Compound; Space group; Case; Theory; Result
CdCo₂F₆; P-31m; -; r²SCAN; maximum atom-resolved spin moment 2.695 μ_B
MnCl₂; P4/nbm; -; LMBJ; maximum atom-resolved spin moment 4.535 μ_B
MnHfF₆; Fm-3m; -; PBEsol+U; maximum atom-resolved spin moment 4.708 μ_B
monoclinic Na₃FeF₆; -; -; TM; maximum atom-resolved spin moment 4.188 μ_B
BaIrSiO₆; P312; uniaxial ε_[11-20] = +2%, ε⊥ = 0; HSE; "maximum atom-resolved spin moment 1.357 μ_B; energy relative to the unstrained structure 4.172 meV/atom; axial stress under uniaxial loading (tensile positive) 4.821 GPa"
GdCuO₂; R-3m; -; optB88-vdW+U; maximum atom-resolved spin moment 6.831 μ_B
NdOI; P4/nmm; keeping the NdOAt lattice; rVV10+SOC; "maximum atom-resolved spin moment 2.864 μ_B; maximum on-site orbital magnetic moment (absolute value) 2.337 μ_B"
Ir₂Co₃; I4/mmm; Fe substitutional on Ir, sublattice concentration 1/10; HSE; maximum atom-resolved spin moment 3.477 μ_B
PuCl₃; -; isolated sheet; r²SCAN; maximum atom-resolved spin moment 4.708 μ_B
NiV₂O₆; Amm2; -; GGA-PBEsol; maximum atom-resolved spin moment 1.493 μ_B
LaNiO6I; P312; -; PBEsol+SOC; "maximum atom-resolved spin moment 1.533 μ_B; maximum on-site orbital magnetic moment (absolute value) 0.138 μ_B"
K2NiBr5; I4mm; -; DFT-LDA; maximum atom-resolved spin moment 0.648 μ_B